compound & symmetry & method & result \\
\hline
Ta4Nb2Fe7 & R-3m & DFT (r2SCAN) & nearest neighbours (Fe–Fe) 2.44 Å; nearest neighbours (Ta–Ta) 2.59 Å; nearest neighbours (Ta–Fe) 2.71 Å; nearest neighbours (Ta–Nb) 2.79 Å \\
Pb2CrF7 & P21/c & r²SCAN+U & electron mass (along b) 2.3 m_e; electron mass (at 8° from a) 3.6 m_e; electron mass (at 8° from the normal to the ab plane) 8.4 m_e \\